Simulation summary

Within EAM (force field), tetragonal Ti₂CoAl₂ (I4mm, no. 107) is found to have a volume of 15.9 Å³/atom.

Within HSE06+SOC, hexagonal La₂Zn₆Ge₃ (P-62m, no. 189) is found to have a undoped Seebeck coefficient (a, 300 K) of -37 μV/K, a undoped Seebeck coefficient (a, 600 K) of -46 μV/K, a undoped Seebeck coefficient (a, 900 K) of -34 μV/K, a undoped Seebeck coefficient (c, 300 K) of -32 μV/K, a undoped Seebeck coefficient (c, 600 K) of -41 μV/K and a undoped Seebeck coefficient (c, 900 K) of -37 μV/K.

Within r2SCAN+rVV10, rhombohedral ScIn₁₇N₁₈ (R3m, no. 160) is found to have a density of 6.74 g/cm³, an energy above competing phases of 20 meV/atom and a cohesive energy of 4.01 eV/atom.

Within r²SCAN, the dilute limit of Al doping in delta-Ni₂Si (remark: it replaces Si) is found to have a heat of solution at saturation of -0.07 eV and a change of volume of 1.5 Å³ per solute atom.

Within r²SCAN, cubic Y₃Co₄Al₄ (I-43m, no. 217) is found to have a mean Bader charge (Y) of 1.55 e, a mean Bader charge (Co) of -2.06 e and a mean Bader charge (Al) of 0.90 e.

Within r²SCAN, the (101) facet of beta-Gd₂Mo₃O₁₂ (P-42₁m, no. 113) (O-terminated, with O and O beneath) is found to have a filled surface states above valence top of 0.36 eV and a tensile surface stress averaged over directions of 0.7 N/m.

Within GGA-PBEsol, the (100) facet of tetragonal CaHfV₂O₈ (I-4m2, no. 119) (10.5 Å film) is found to have a surface electron affinity of 4.94 eV.

monoclinic Y₂Au₃Si₂ (C2/m, no. 12) was studied in r²SCAN, where its states at the Fermi level per eV per atom of its element (Y 4d) equals 0.44, its states at the Fermi level per eV per atom of its element (Au 5d) equals 0.080 and its states at the Fermi level per eV per atom of its element (Si 3p) equals 0.22.

Within r²SCAN, monoclinic Sc₃RuC₄ (C2/m, no. 12) is found to have a bulk modulus of 192 GPa.

orthorhombic CoIr₆Ga₅ (Immm, no. 71) was studied in r2SCAN+SOC, where its magnetic anisotropy constant equals 0.67 MJ/m³, its magnetic anisotropy energy equals 0.68 meV per magnetic atom and its spin magnetisation equals 0.18 T.

Within HSE06, rhombohedral ordered Mg₀.₅Cd₁.₅GeO₄ (R-3m, no. 166) is found to have a calculated smallest direct gap of 2.739 eV.

The (011) facet of orthorhombic FeCo₃ (Immm, no. 71) was studied in r²SCAN, where its work function equals 4.45 eV.

Within r2SCAN+SOC, rhombohedral ordered Sn₀.₅Ge₀.₅Te (R3m, no. 160) (remark: The undoped crystal's own electrons and holes change the coefficient by 10 μV/K or more up to 10¹⁹ per cm³ at 300 K, up to 10²⁰ at 600 K and up to 10²⁰ at 900 K, and the second set's often at heavier doping and lower temperature too. Those values, of which some even have their sign reversed, hang on the overlap, and on giving electrons and holes the same relaxation time. r2SCAN can close a real gap. HSE06 gives these bands a gap of 0.05 eV) is found to have a undoped Seebeck coefficient with scattering by density of states (300 K) of 28 μV/K, a undoped Seebeck coefficient with scattering by density of states (600 K) of 24 μV/K and a undoped Seebeck coefficient with scattering by density of states (900 K) of 12 μV/K.

Within r2SCAN+rVV10, a-Ge₂₅Sb₁₈Se₅₇ (at.%) (remark: a learned potential made the glass) is found to have a density of 4.84 g/cm³.

Within r2SCAN+rVV10, tetragonal Ag₂HgZn₂ (I4mm, no. 107) is found to have a formation energy of 0.02 eV/atom.

Mg2Cd3Se5 (I-4m2) was studied in r2SCAN+rVV10, where its elastic constant (C11) equals 78.7 GPa, its elastic constant (C12) equals 32.9 GPa, its elastic constant (C13) equals 46.7 GPa, its elastic constant (C33) equals 62.6 GPa, its elastic constant (C44) equals 22.8 GPa and its elastic constant (C66) equals 8.8 GPa.